First-principles data

Formula & Symmetry & Method & Remark & Result \\
\hline
rhombohedral barium titanium oxide & - & rigid-ion Morse (force field) & doubtful & conventional cell volume (hexagonal axes) 192.4 Å³; number of formula units Z 3 \\
Heusler ScPt2In & - & SevenNet-0 (machine-learned potential) & - & conventional cell volume (16 atoms) 287.7 Å³ \\
FeGeF7 & Pnna & r²SCAN+U+rVV10 & - & conventional cell volume (Z = 4) 476.3 Å³ \\
Y2RuGa3 & R-3m, rhombohedral & r2SCAN meta-GGA & - & conventional cell volume (hexagonal axes) 333.4 Å³; number of formula units Z 3 \\
CsCuHfN2 & P-4m2, tetragonal & GGA-PBE & - & conventional cell volume 99.91 Å³; number of formula units Z 1; volume per atom 19.98 Å³ \\
NaSnTe & P-3m1, trigonal & r²SCAN+rVV10 & - & conventional cell volume (6 atoms) 220.2 Å³; volume per atom 36.70 Å³ \\
Ca2LaSbO6 & P21/c, monoclinic & GGA-PBEsol & - & conventional cell volume (Z = 2) 277.3 Å³; volume per atom 13.87 Å³ \\
Mg2GaO4 & I4/mmm, tetragonal & optPBE-vdW & - & conventional cell volume (14 atoms) 155.7 Å³; volume per atom 11.12 Å³ \\